Simulation summary

crystal; space group; method; remark; result
Li7Cu; Pmmm; PET-OMat-S (machine-learned potential); "doubtful: it relaxed to a cell whose proportions differ from the given one's by over 8%; without LO-TO splitting"; highest Γ-point phonon frequency 381 cm⁻¹
PuYSrO₆; P3̄1c, #163; r2SCAN+U; -; "local magnetic moment on Pu 1.24 Bohr magnetons; local magnetic moment on O -0.08 Bohr magnetons"
C₁₃H₁₃F₃N₂O₄S; P1̄, #2; r2SCAN + spin-orbit coupling; -; "VB spin splitting 0.00 meV; valence-band spin-splitting constant 0.00 eV Å; conduction band spin-splitting energy 0.00 meV; conduction-band spin-splitting coefficient α 0.00 eV Å"
Ho2(CO3)(OH)4; P21/c; r2SCAN+rVV10; 4f levels left out; "ΔE_hull 0.0 meV/atom; ρ 5.47 g/cm^3"